DFT results

| compound | symmetry | system | observed | theory | computed band gap [eV] |
|---|---|---|---|---|---|
| NaNpCl6 | C2/m | - | - | HSE06 hybrid DFT | 2.4 |
| Ca4Al2Ge2AsP | Pm | on the lattice of Sr4Al2Ge2AsP | - | r2SCANh | 1.0 |
| Li3Pa2ZrSe6 | C2/m | - | - | HSE06 hybrid DFT | 0.2 |
| sodalite-type OZn | - | - | OZn (phase not stated): band gap = 3.4 eV (Zn-excess phosphor) | r2SCAN meta-GGA | 1.4 |
| AsBrMgSe2 | C2/m | at the lattice parameters of MgSbSe2Br | - | DFT (PBEsol) | 1.0 |
| BiCaSe3 | C2/m | - | - | HISS+SOC | 1.3 |
| COS2Y4 | P2/m | - | - | HSE06 hybrid DFT | 0.0 |
| B4CaNb | P6/mmm | - | - | DFT-LDA | 0.0 |